DFT results

hexagonal SrIn2As2 (space group P63/mmc) by r2SCAN+rVV10 → vib. entropy (50 K) 28.5 J/(mol K), vib. entropy (100 K) 79.0 J/(mol K), vib. entropy (200 K) 152.0 J/(mol K), vib. entropy (298 K) 199.0 J/(mol K), vib. entropy (600 K) 284.5 J/(mol K), vib. entropy (1000 K) 348.0 J/(mol K)
hexagonal LaPdTl (space group P-62m) by DFT-r2SCAN → CV at 50 K 46.5 J/(mol K), CV at 100 K 65.7 J/(mol K), CV at 200 K 72.3 J/(mol K), CV at 298 K 73.8 J/(mol K), CV at 600 K 74.4 J/(mol K), CV at 1000 K 74.7 J/(mol K)
Cu6Sn5 with 5 of 12 Cu atoms replaced by Zn and 1 of 10 Sn atoms by Sb by DFT-r2SCAN (remark: it fails the test of stability) → relative formation volume ΔVf/V_elements -2.79 %, energy of formation ΔEf 0.00588 eV/atom, energy relative to competing phases 0.074 eV/atom
monoclinic Ti3Bi (space group P21/m) by DFT-r2SCAN → E_above_hull 31 meV per atom, energy of cohesion 4.24 eV atom⁻¹, density of states at the Fermi level 1.02 per eV per atom, Sommerfeld parameter γ from the bare DOS at EF 9.60 mJ/(mol K²), density 7.74 g/cc, heat of formation with spin-orbit effects included -0.126 eV atom⁻¹
orthorhombic Ba4GaAl3 (space group Pmm2) by DFT-r2SCAN → E_above_hull 63 meV per atom, energy of cohesion 2.98 eV atom⁻¹, density of states at the Fermi level 0.80 per eV per atom, Sommerfeld parameter γ from the bare DOS at EF 15.04 mJ/(mol K²), density 3.90 g/cc
monoclinic SrIrGa (space group C2/m) by DFT-r2SCAN → E_above_hull 46 meV per atom, energy of cohesion 4.48 eV atom⁻¹, density of states at the Fermi level 0.68 per eV per atom, Sommerfeld parameter γ from the bare DOS at EF 4.83 mJ/(mol K²), density 8.48 g/cc, heat of formation with spin-orbit effects included -0.550 eV atom⁻¹
tetragonal Co4Al3Ge (space group P4/mmm) by PBEsol+DMFT → electronic specific heat coefficient 22.320 mJ/(mol K²)
monoclinic CuAuZn4 (space group C2/m) by DFT-r2SCAN → E_above_hull 80 meV per atom, energy of cohesion 2.28 eV atom⁻¹, density of states at the Fermi level 0.29 per eV per atom, Sommerfeld parameter γ from the bare DOS at EF 4.14 mJ/(mol K²), density 9.55 g/cc, heat of formation with spin-orbit effects included -0.088 eV atom⁻¹